Calculated properties

Within revPBE+D3, Bi2Ge3O9 [P63/m] is found to have a volume of the unit cell of 426.2 Å³ and a number of atoms in the cell of 28.